Computed values

When Ca2LaNbO6 [#14] is calculated with PBEsol, the unit-cell volume is 274.5 Å³ and the number of formula units Z is 2.
We ran PET-OMat-S (machine-learned potential) on Mg3La3Pt2Zn [#189] and found that its unit cell volume is 218.7 Å³, its number of formula units Z is 1 and its volume per atom is 24.30 Å³.
When Y4PNS2 [#10] is calculated with r2SCAN, the conventional cell volume (Z = 1) is 159.9 Å³ and the volume per atom is 19.98 Å³.
We ran MACE-MPA-0 (machine-learned potential) on Sn2PbSi2Ge5 [#5] and found that its cell volume V is 525.0 Å³ and its number of atoms in the cell is 20.